First-principles data

r2SCAN+rVV10 gives Cu3MoCl9 [Cc, monoclinic] a DOS(E_F) of 0.30 per eV per atom.